Calculations on HfTiZn (space group P4/nmm) with HSE06 yield a volume of the unit cell (Z = 2) of 108.4 Å³.
Calculations on Sn₇CoLa₃ (space group Amm2) with r²SCAN yield a unit cell volume (22 atoms) of 587.6 Å³.
Calculations on scheelite-type VScO₄ with OFR2 yield a cell volume (Z = 4) of 248.1 Å³.
With PET-OMat-S (machine-learned potential), we obtain for Ag₂Lu (space group I4/mmm) a volume of the conventional unit cell of 122.9 Å³, a number of atoms in the cell of 6 and a volume per atom of 20.49 Å³.